DFT results

Q: What does MACE-MPA-0 (machine-learned potential) give for BaCaSbH (No. 186)?
A: The VRH shear modulus G is 15.97 GPa, the Young's modulus (Voigt–Reuss–Hill average) is 40.18 GPa, the stiffness matrix element C11 is 49.70 GPa, the stiffness matrix element C12 is 21.49 GPa, the stiffness matrix element C13 is 18.72 GPa and the stiffness matrix element C33 is 35.87 GPa.